DFT results

Within r2SCAN, Ga1 In1 P1 Sb1 in Pmm2, No. 25 is found to have a cell volume V of 108.8 Å³ and a number of formula units Z of 1. zinc-blende indium(III) antimonide was studied in PW91, where its volume of the conventional unit cell (Z = 4) equals 288.8 Å³. Ni4 Pb1 Si3 V4 in P-43m, No. 215 was studied in MACE-MPA-0 (machine-learned potential), where its cell volume (Z = 1) equals 177.3 Å³. Within PBEsol, Ga1 Mg3 Sr1 in P4/nmm, No. 129 is found to have a cell volume V (10 atoms) of 251.4 Å³ and a volume per atom of 25.14 Å³. YNi4Si in Cmmm was studied in HISS, where its unit cell volume equals 158.3 Å³ and its number of formula units Z equals 2. TiCrCo2Sb2 in R3m was studied in SevenNet-0 (machine-learned potential), where its conventional cell volume (hexagonal axes, 18 atoms) equals 307.0 Å³. Ge3 Pb3 S2 Se2 Te2 in Cm, No. 8 was studied in optB86b-vdW, where its unit-cell volume (Z = 2) equals 654.6 Å³. Al1 F6 Li2 Na1 in R-3, No. 148 was studied in PBEsol, where its unit-cell volume (hexagonal axes) equals 316.5 Å³, its number of atoms in the cell equals 30 and its volume per atom equals 10.55 Å³. Li1 Mg2 Na1 O8 Sb2 in I-4, No. 82 was studied in r2SCAN, where its cell volume V equals 1328 Å³ and its number of formula units Z equals 8. Within PET-MAD-S 1.6 (machine-learned potential), Au4 Ge1 Sb2 Sn1 in Cmmm, No. 65 is found to have a cell volume V of 356.5 Å³ and a number of formula units Z of 2. Os1 Sb2 Zr6 in P-62m, No. 189 was studied in r2SCAN, where its cell volume V (Z = 1) equals 197.0 Å³. Ba2 N1 P1 Sr1 in P4/mmm, No. 123 was studied in HSE06, where its volume of the conventional unit cell equals 146.6 Å³ and its number of atoms in the cell equals 5. Within PBEsol, La1 Lu1 S2 in R-3m, No. 166 is found to have a unit cell volume (hexagonal axes) of 257.1 Å³, a number of formula units Z of 3 and a volume per atom of 21.43 Å³. Within rMS-RPBEl, ordered Ba0.5Sr0.5Cu in P4/mmm, No. 123 is found to have a unit cell volume of 117.5 Å³ and a number of atoms in the cell of 4. LiZrPtIn in F-43m was studied in PET-OMat-S (machine-learned potential), where its unit cell volume (16 atoms) equals 280.0 Å³. Within r2SCAN, Sn3C2Ge in P3m1 is found to have a unit-cell volume of 119.1 Å³, a number of formula units Z of 1 and a volume per atom of 19.85 Å³. Er1 Ni1 Sc1 in Pnma, No. 62 was studied in BEEF-vdW, where its conventional cell volume equals 250.1 Å³, its number of atoms in the cell equals 12 and its volume per atom equals 20.84 Å³. C1 Cr1 Na3 O7 Si1 in P21/m, No. 11 was studied in PET-OMat-S+D3(BJ) (machine-learned potential), where its unit cell volume equals 302.6 Å³ and its number of atoms in the cell equals 26. arsenopyrite-type FeAsSe was studied in PBEsol, where its unit-cell volume (Z = 4) equals 183.1 Å³. As1 Eu1 Ru1 in P4/nmm, No. 129 was studied in rVV10, where its unit-cell volume (6 atoms) equals 127.6 Å³ and its volume per atom equals 21.27 Å³. Within optB86b-vdW, B3 H1 Li1 Na1 O8 Si1 in P21/c, No. 14 is found to have a conventional cell volume (60 atoms) of 594.6 Å³ and a volume per atom of 9.910 Å³. Na2SiO3 in Cmc21 was studied in r2SCAN, where its volume of the conventional unit cell (Z = 4) equals 305.8 Å³ and its volume per atom equals 12.74 Å³. Within PBEsol, BiTaO4 in I41/a is found to have a volume of the unit cell (24 atoms) of 316.9 Å³. Within PET-MAD-S 1.6 (machine-learned potential), As3 Sn4 in R-3m, No. 166 is found to have a cell volume V (hexagonal axes, 21 atoms) of 537.1 Å³ and a volume per atom of 25.58 Å³. Au7Si in Fm-3m was studied in PBEsol, where its unit cell volume (32 atoms) equals 538.5 Å³. Within PBE+D3, LuSi (lutetium monosilicide) in Cmcm, No. 63 is found to have a cell volume V of 154.7 Å³ and a number of atoms in the cell of 8. Within r2SCAN+rVV10, AgNbO3 (silver niobium oxide) in R-3, No. 148 is found to have a volume of the conventional unit cell (hexagonal axes) of 398.4 Å³ and a number of atoms in the cell of 30. Within r2SCAN, O6 Pb1 S1 W1 in P3, No. 143 is found to have a unit cell volume of 132.4 Å³ and a number of atoms in the cell of 9. Within PBEsol, Pt3IrGe2Si2 in Pm is found to have a unit-cell volume of 122.2 Å³ and a number of formula units Z of 1. Within r2SCAN+rVV10, AgCuHgZnBr6 in C2 is found to have a volume of the unit cell of 554.8 Å³ and a number of formula units Z of 2. Within HSE06, Ac1 Nb1 O6 Ra2 in R-3, No. 148 is found to have a unit cell volume (hexagonal axes) of 515.7 Å³, a number of atoms in the cell of 30 and a volume per atom of 17.19 Å³. Ba4 La1 Pt2 Sr3 in C2, No. 5 was studied in r2SCAN, where its volume of the conventional unit cell equals 968.8 Å³ and its number of atoms in the cell equals 20.